Calculated properties

crystal & symmetry & theory & result \\
\hline
α-Cr & - & DFT (LDA) & volume of the conventional unit cell 21.72 Å³; number of atoms in the cell 2 \\
ordered Mg$_{0.25}$Zn$_{0.75}$Sn$_{0.5}$Si$_{0.5}$O$_3$ & R3, no. 146 & rigid-ion Morse (force field) & unit cell volume (hexagonal axes) 610.7 Å³; number of atoms in the cell 60 \\